{"compound": "Fe1 Hf1 Rh1 Sn1", "space_group": "F-43m, no. 216", "method": "r²SCAN", "D(EF) [per eV per atom]": 0.36}
{"compound": "Al1 Ir1 Mg1", "space_group": "P-62m, no. 189", "method": "r²SCAN", "D(EF) [per eV per atom]": 0.31}
{"compound": "Cr3Ga4", "space_group": "C2/m", "method": "r²SCAN", "D(EF) [per eV per atom]": 0.38}
{"compound": "As1 Ru1 Ta1", "space_group": "P-6m2, no. 187", "method": "r²SCAN", "D(EF) [per eV per atom]": 0.20}
{"compound": "BaRhPdSn2", "space_group": "I-4m2", "method": "r²SCAN", "D(EF) [per eV per atom]": 0.63}
{"compound": "Au1 Ca2 Ga2", "space_group": "C2/m, no. 12", "method": "r²SCAN", "D(EF) [per eV per atom]": 0.58}
{"compound": "Ti12SnSb3", "space_group": "Pmmm", "method": "r²SCAN", "D(EF) [per eV per atom]": 0.86}
{"compound": "W2RuB2", "space_group": "Pnnm", "method": "r²SCAN", "D(EF) [per eV per atom]": 0.58}
{"compound": "In1 Ni2 S3", "space_group": "P-3m1, no. 164", "method": "r²SCAN", "D(EF) [per eV per atom]": 0.22}
{"compound": "Cu4 S3 Te1", "space_group": "Pmn2_1, no. 31", "method": "r²SCAN", "D(EF) [per eV per atom]": 0.69}
{"compound": "Cr4Rh3Ir2", "space_group": "C2/m", "method": "r²SCAN", "D(EF) [per eV per atom]": 0.84}
{"compound": "Cu5 In1 La12", "space_group": "Immm, no. 71", "method": "r²SCAN", "D(EF) [per eV per atom]": 1.04}
{"compound": "Co1 Fe2", "space_group": "I4/mmm, no. 139", "method": "r²SCAN", "D(EF) [per eV per atom]": 0.31}
{"compound": "Pd7InSn2", "space_group": "I4/mmm", "method": "r²SCAN", "D(EF) [per eV per atom]": 0.35}
{"compound": "Ni3Ti-type TiPd3", "method": "r²SCAN", "D(EF) [per eV per atom]": 0.31}
{"compound": "In3 Ti2 Zn3", "space_group": "Pmmm, no. 47", "method": "r²SCAN", "D(EF) [per eV per atom]": 0.34}
{"compound": "Co3 Zn22", "space_group": "C2/m, no. 12", "method": "r²SCAN", "D(EF) [per eV per atom]": 0.35}
{"compound": "Mg5FeRh6", "space_group": "Immm", "method": "r²SCAN", "D(EF) [per eV per atom]": 0.46}
{"compound": "Ba2 La1 Mg9", "space_group": "R-3m, no. 166", "method": "r²SCAN", "D(EF) [per eV per atom]": 0.81}
{"compound": "Al1 In1 Pd4 Y2", "space_group": "P-3m1, no. 164", "method": "r²SCAN", "D(EF) [per eV per atom]": 0.54}
{"compound": "Mo1 Nb1 Se5", "space_group": "P2_1/m, no. 11", "method": "r²SCAN+rVV10", "D(EF) [per eV per atom]": 0.19}
{"compound": "Cr6 P4 Sc1", "space_group": "P-6m2, no. 187", "method": "r²SCAN", "D(EF) [per eV per atom]": 0.32}
{"compound": "Rh1 Ta2 Te6", "space_group": "C2/m, no. 12", "method": "r²SCAN+rVV10", "D(EF) [per eV per atom]": 0.43}
{"compound": "Au6 Sr1 Zn1", "space_group": "P4/mmm, no. 123", "method": "r²SCAN", "D(EF) [per eV per atom]": 0.36}